First-principles data

At the DFT-r2SCAN level, monoclinic Cu<sub>2</sub>Sc<sub>2</sub>Ge<sub>4</sub>O<sub>13</sub> (P2<sub>1</sub>/m, #11) shows a Pugh ratio (K/G) of 1.99, a speed of longitudinal sound waves of 5.70 km s⁻¹, a transverse acoustic velocity of 3.13 km s⁻¹, an average elastic wave velocity v<sub>m</sub> of 3.49 km s⁻¹, a Debye temp. of 447 K and a glass limit of κ<sub>lat</sub> of 1.2 W m⁻¹ K⁻¹.
According to DFT-r2SCAN, tetragonal La<sub>2</sub>PdPt<sub>3</sub>P<sub>4</sub> (P-4m2, #115) (remark: metallic, and in good metals electrons carry most of the heat) has a Pugh ratio (K/G) of 2.40, a speed of longitudinal sound waves of 4.78 km s⁻¹, a transverse acoustic velocity of 2.47 km s⁻¹, an average elastic wave velocity v<sub>m</sub> of 2.77 km s⁻¹, a Debye temp. of 314 K and a glass limit of κ<sub>lat</sub> of 0.79 W m⁻¹ K⁻¹.
At the r2SCAN+rVV10 with HSE06 band edges level, the W(110)/BaO(110) interface shows an n-type Schottky barrier height of 0.0530 eV.
At the optB88-vdW level, monoclinic NbMoSe<sub>4</sub> (Cm, #8) shows a density of electronic states g(E) within roughly 0.4 eV on either side of the Fermi level of 0.415 states/eV per atom.
According to DFT-r2SCAN, a film of LaTe on SiGe(110) has an interface energy of 0.64 J m⁻².
According to DFT-PBEsol, orthorhombic Cs<sub>4</sub>Pd<sub>2</sub>Te<sub>3</sub>Se (Cmc2<sub>1</sub>, #36) (ordered, space group Cm, 50% unlike pairs) has a directionally averaged hole effective mass (harmonic mean) of 1.683 m0, a modulus of rigidity (Hill average) of 5.88 GPa, a Young's modulus (Voigt–Reuss–Hill average) of 16.32 GPa, a frequency of the highest optical mode at Γ in the computed cell of 211.6 cm^-1, a total-energy difference E − E(ordered Pm) of 2.186 meV/atom and a Poisson's ratio (Voigt–Reuss–Hill average) of 0.386.
At the a dielectric-dependent hybrid + spin-orbit coupling level, β-(Al<sub>x</sub>Ga<sub>1−x</sub>)<sub>2</sub>O<sub>3</sub> (x = 0.125)/β-Al<sub>1.25</sub>In<sub>0.5</sub>Ga<sub>0.25</sub>O<sub>3</sub>, coherently strained to (−201)-oriented β-Al<sub>0.25</sub>Ga<sub>1.75</sub>O<sub>3</sub> shows a conduction-band offset (second layer minus the first layer) of 0.417 eV, a theoretical energy gap of the first layer of 5.306 eV and a theoretical energy gap of the second layer of 5.579 eV.
According to DFT-r2SCAN, orthorhombic Sr<sub>2</sub>MgPd<sub>2</sub>Zn (Ibam, #72) has a bulk modulus B<sub>0</sub> of 41 GPa.
According to MS-B86bl, hexagonal SiGe (P-6m2, #187) has an atomic volume of 22 Å³ per atom.
At the vdW-DF3-opt2 level, monoclinic Si<sub>2</sub>C<sub>3</sub> (C2/m, #12) (remark: doubtful: it includes the strain energy of another functional's geometry) shows an enthalpy of formation of 0.6 eV/atom.
At the DFT-r2SCAN level, the (0001) surface of NiAs-type AlP (P63/mmc) (ending in half a plane of P over Al) shows an outward displacement of the outermost P atoms relative to the slab centre of 0.08 angstrom.
According to DFT-r2SCAN, YNi5 (P6/mmm) has a log-log slope of magnetic moment versus volume of 1.33 and a K of 164 GPa.